Simulation summary

## CsO (space group Immm)
LDA results
unit-cell volume (8 atoms): 192.6 Å³